First-principles data

compound  symmetry  theory  result
Ca3Al3N5  P-1  r2SCAN+rVV10, harmonic  upper-to-lower edge frequency ratio of the lowest phonon band gap (r2SCAN, 1 if no gap) 1; zero-point energy (r2SCAN) 76.4 meV/atom; DFT (r2SCAN) vibrational entropy at T = 298 K 179 J/(mol K)
hexagonal Hf-Ni-Al compound Hf2Ni3Al  P63/mmc  r²SCAN  convex hull distance ΔE_hull 59 meV/atom; cohesive energy 5.59 eV per atom; DOS at the Fermi level 0.78 per eV per atom; unenhanced Sommerfeld coefficient γ 10.98 mJ/(mol K²); density 10.93 g/cc; formation energy E_f calculated with spin–orbit coupling (SOC) -0.547 eV per atom
rock-salt ScS  Fm-3m  LDA  orientation-averaged linear thermal expansion coefficient αL(300 K) 11.41 ppm/K; Grüneisen coefficient at a temperature of 300 K 1.822; constant-pressure heat capacity (Cp) at room temperature 45.80 J/(mol K); standard entropy at 298.15 K 50.48 J/(mol K)
orthorhombic BaPd2Si (barium palladium silicide)  Pmmn  PBEsol+DMFT  electronic specific-heat coefficient γ 3.608 mJ/(mol K²)